Simulation summary

compound & symmetry & theory & magnetisation with spins free to turn [T] & net moment per magnetic atom with spins free to turn [μB] \\
\hline
Li$_{2}$Mn$_{3}$GeO$_{6}$ & P31m & r²SCAN+U & 0.00 & 0.00 \\